According to DFT (r2SCAN), orthorhombic LaMgNiAgIn₂ (space group Cmcm) has a formation energy of -0.31 eV per atom.

At the DFT (r2SCAN) level, rhombohedral Nb₇O₁₂ (niobium oxide) (space group R3̄) shows a volume of 12.9 Å³ per atom.

At the hybrid DFT (HSE06) level, Ca3Ta4O12F2 (space group R-3m) shows a static dielectric constant of 114.8.

At the DFT (r2SCAN) level, gamma TiAl (-3% biaxial strain in the (001) plane) shows a lowest optical phonon at the zone centre (negative if imaginary) of 272.6 cm⁻¹.

According to HSE06, with the vacuum from r2SCAN+rVV10, the (0001) surface of ZnGaTeI (space group P-3m1) has a surface ionisation energy by HSE06 of 4.65 eV and a surface electron affinity by HSE06 of 2.99 eV.

At the r2SCAN+rVV10 level, rhombohedral CuAgC₆I₂ (space group R3m) shows a density of 4.73 g/cm³, an energy above competing phases of 36 meV/atom, a cohesive energy of 5.70 eV/atom and a states at Fermi level of 0.00 per eV per atom.

According to RPBE, α-Ta₂C (-1.2% biaxial strain in the (0001) plane) (remark: doubtful) has a mean Fermi velocity of 4.238 10⁵ m/s.

According to PBE+rVV10L, a rock-salt GeTe(100) slab (12.0 Å film) has a surface ionization energy of 4.16 eV.

At the DFT (r2SCAN) level, orthorhombic Ba₂La₂Co₄O₁₁ (barium lanthanum cobalt oxide) (space group Pmmm) shows a magnetic moment of 0.00 μB per atom.

At the a test of r2SCAN+U's magnetic order (no splitting calculated) level, orthorhombic PbMnO₃ (lead manganese oxide) (space group Pnma) shows a mean altermagnetic splitting in HSE06 of 0.000 eV.

According to DFT (r2SCAN), trigonal TiRuCN (space group P3m1) has a lowest optical phonon at the zone centre (negative if imaginary) of 79.45 cm⁻¹.

At the rSCAN level, Sn substituting for Ti (site 2 of 2) in orthorhombic ordered Zr₀.₅Ti₀.₅N (space group Cmmm) (12.5% Sn) shows a density of states within about 0.4 eV of the Fermi level of 0.384 states/eV per atom.

At the r2SCAN+rVV10 level, tetragonal BaU₂O₇ (barium uranium oxide) (space group I4/mmm) shows a bulk modulus of 76 GPa.

At the DFT (r2SCAN) level, EuRhAs (space group I41md) shows a largest atomic moment of 6.71 μB, a magnetisation of 0.00 T, a size of the spin polarisation at Fermi level of 0.0 % and a lead of parallel spins over the best other order of -6 meV per magnetic atom.

At the DFT (PBE) level, tetragonal Mn₂B (manganese boride) (space group I4/mcm) (no spin) shows a density of 7.63 g/cm³, a cohesive energy of 5.07 eV/atom and a states at Fermi level of 0.77 per eV per atom. In the lab, Mn2B (tetragonal, I4/mcm) shows a density of 7.2 g/cm³ (298 K).

At the r2SCAN+U level, tetragonal NaMnO₂ (sodium manganese oxide) (space group P4/mmm) shows a shear modulus of 68.1 GPa and a Young's modulus of 169 GPa.

At the DFT (PBEsol) level, rhombohedral Ni₃S₂ (nickel sulfide) (space group R32) shows a density of states within about 0.2 eV of the Fermi level of 0.387 states/eV per atom, a shear modulus (Hill average) of 62.12 GPa, a Young's modulus (Hill average) of 163.5 GPa, an elastic constant C11 of 244.4 GPa, an elastic constant C12 of 135.4 GPa and an elastic constant C13 of 84.39 GPa.

At the DFT (PBEsol) level, hexagonal Hf₃MoN₄ (hafnium molybdenum nitride) (space group P6̄m2) shows a formation energy of -1.39 eV per atom.

According to MACE-MPA-0 (machine-learned potential), trigonal ScAl₂N₃ (scandium aluminum nitride) (space group P3m1) (+3% uniaxial strain along [0001]) has an energy relative to the unstrained cell of 8.073 meV/atom and a uniaxial stress, positive in tension of 7.284 GPa.

According to PBEsol, Reuss's bound at 300 K, LaRuSi2 (space group P21/m) has a Reuss bulk modulus at 300 K by PBEsol of 124.3 GPa.

At the PBE+D3 level, hexagonal ordered Ge₀.₅Si₀.₅C (space group P6̄m2) (+2.25% shear strain between [11-20] and [0001]) shows a calculated band gap of 1.57 eV.

According to DFT-LDA, a 2D sheet of 1T-SnSSe (3 layers) has a cleavage energy of 0.28 J/m².

According to anisotropic Eliashberg theory in r2SCAN, orthorhombic Rh₂GeAs (space group Pmn2₁) has a superconducting temperature by anisotropic Eliashberg theory in r2SCAN of 0.0 K.

At the DFT (r2SCAN) level, tetragonal CsCaRh₄As₄ (cesium calcium rhodium arsenide) (space group P4/mmm) shows a bulk modulus of 62 GPa.